{"formula": "TiTaNbC3", "sg": "P4mm", "case": "on the lattice of VTaNbC3", "xc": "PBEsol", "phonon-induced electrical resistivity parallel to the basal plane at 300 K [μΩ·cm]": 17.00, "phonon-limited resistivity along the c axis at 300 K [μΩ·cm]": 15.35, "electron-phonon coupling constant λ": 0.582, "electron MFP at 300 K [nm]": 5.846}
{"formula": "Nb₅TaC₃N₃", "sg": "P3m1, trigonal", "xc": "r2SCAN", "phonon-induced electrical resistivity parallel to the basal plane at 300 K [μΩ·cm]": 31.93, "phonon-limited resistivity along the c axis at 300 K [μΩ·cm]": 28.36, "electron-phonon coupling constant λ": 0.644, "electron MFP at 300 K [nm]": 4.193}
{"formula": "ScPt₂Al", "sg": "P6₃/mmc, hexagonal", "case": "in the unit cell of ScPt₂Sn", "xc": "r2SCAN", "phonon-induced electrical resistivity parallel to the basal plane at 300 K [μΩ·cm]": 26.06, "phonon-limited resistivity along the c axis at 300 K [μΩ·cm]": 35.19, "electron-phonon coupling constant λ": 0.540, "electron MFP at 300 K [nm]": 4.935}
{"formula": "AgCu₂", "sg": "I4/mmm, tetragonal", "xc": "r2SCAN", "phonon-induced electrical resistivity parallel to the basal plane at 300 K [μΩ·cm]": 2.483, "phonon-limited resistivity along the c axis at 300 K [μΩ·cm]": 2.562, "electron-phonon coupling constant λ": 0.166, "electron MFP at 300 K [nm]": 31.91}